According to HSE06, ScSbNi₂O₆ in R3, No. 146 ((112̄0) biaxial strain, ε = -1.5%) (remark: not the ground state) has a lowest optical phonon frequency at Γ (imaginary shown as negative) of 183.2 cm-1.
At the r2SCAN level, Zn₂MgO₃ in Imm2, No. 44 shows a rate of change of the top mode's frequency with pressure of 7.2 cm-1/GPa, a −∂ln ν/∂ln V for the topmost phonon mode of 1.85, a minimum phonon Gruneisen parameter with a low-frequency cutoff of 50 cm-1 of -0.8 and a bulk modulus of elasticity of 141 GPa.
According to r2SCAN+rVV10, AcTlI in R3̄m, No. 166 (600 K) has a lattice thermal conductivity (kL) of 0.95 W/(m·K), an isotope-pure lattice thermal conductivity (LTC) of 0.95 W/(m·K), a lattice contribution to the thermal conductivity with 100 nm grains of 0.77 W/(m·K), a thermal diffusivity α (lattice only) of 0.91 mm²/s, a ρc_v of 1.04 MJ/(m³ K) and a Cv-weighted anharmonic phonon linewidth as % of frequency of 2.8.
According to r2SCAN+rVV10, CdTbCsSe₃ in Cmcm, No. 63 has a bulk modulus B0 of 27 GPa.
According to HSEsol, ZnAgCaSi₂ in I4̄m2, No. 119 has a calculated electronic band gap of 0.0 eV.
According to HSE06, Hf2Au3Zn in P4mm has an electronic density of states near the Fermi level (within about 0.2 eV) of 0.619 states/eV per atom.
According to r2SCAN+rVV10, C₁₄H₁₁Cl₂NO in P1̄, No. 2 has a magnitude of the N quadrupole coupling constant of 5.12 MHz and a highest ν_NQR(N) of 4.11 MHz.
According to r2SCAN, Ga₂Zn₂Pr in I4/mmm, No. 139 has a ρ_calc of 7.20 g/cm³, a ΔE vs. competing phases of -37 meV/atom and a density of states at the Fermi energy of 0.25 per eV per atom.
According to MS-B86bl, Al₆Ti₂Y in P6/mmm, No. 191 has an enthalpy of formation of -0.3 eV per atom.
According to r2SCAN, CsTl2Sc3F12 in R-3m has an electric field gradient Vzz at Cs of 4.52 ×10²¹ V/m², an electric field gradient asymmetry η at the cesium nucleus of 0.00, a magnitude of the Cs quadrupole coupling constant of 0.375 MHz, a highest ν_NQR(Cs) of 0.080 MHz, an electric field gradient Vzz at Tl of -15.6 ×10²¹ V/m² and an electric field gradient asymmetry η at the thallium nucleus of 0.00.
According to r2SCAN, AlB2-type ZrB₂ (uniaxially strained by -2% along [0001]) has a mean transverse normal strain of 0.400 %.
At the r2SCAN level, Y4AuGa12 in Im-3m shows an interband contribution to ε2 at 3 eV of 15 and an interband contribution to ε2 at 5 eV of 7.5.